Computed values

Q: What does r2SCAN+rVV10 give for PuPbCs$_2$Se$_4$ (P2/m, #10)?
A: The NN Pu–Se separation is 2.81 angstrom, the NN Pb–Se separation is 3.06 angstrom and the NN Cs–Se separation is 3.51 angstrom.

Task: estimate the r²SCAN result for Li2CuO2F (C2/m).
Answer: NN Cu–O separation 1.83 angstrom, NN Li–F separation 1.89 angstrom and NN Li–O separation 2.03 angstrom